According to PET-MAD-S 1.6+D3(BJ) (machine-learned potential), ordered Hg$_{0.2}$Zn$_{0.8}$Te [#119] has an incompressibility of 48 GPa.